Simulation summary

Formula; Symmetry; Theory; Remark; Result
Bi4In; #12; r2SCAN+rVV10; -; "ε″ (interband, 0.5 eV) 148; ε″ (interband, 0.75 eV) 93; ε″ (interband, 1 eV) 66; ε″ (interband, 1.25 eV) 48; ε″ (interband, 1.5 eV) 35; ε″ (interband, 2 eV) 18"
cubic strontium germanate; -; r2SCAN + SOC; The undoped crystal's own electrons and holes change the coefficient by 10 μV/K or more up to 10¹⁹ per cm³ at 900 K, and the second set's often at heavier doping and lower temperature too. Those values hang on the gap, and on giving electrons and holes the same relaxation time. r2SCAN usually makes a gap too narrow. HSE06 gives these bands a gap of 2.01 eV; "number density of carriers of each sign without doping at 600 K 6.7e+15 cm^-3; number density of carriers of each sign without doping at 900 K 2.7e+17 cm^-3"
MnKRb2Cl6; #14; r2SCAN+U+rVV10; -; "Rb-site Vzz 1.77 ×10²¹ V/m²; EFG asymmetry parameter η at the Rb site 0.50; Rb quadrupolar coupling constant CQ (absolute value) 5.73 MHz; highest zero-field quadrupole resonance frequency of the Rb nuclei 2.98 MHz; K-site Vzz -2.19 ×10²¹ V/m²; EFG asymmetry parameter η at the K site 0.36"
ZrCu3Cs2F12; #166; r2SCAN; -; "percentage change in lattice constant a for a volume change of 1% 0.24; Δc/c (%) per 1% ΔV/V 0.51"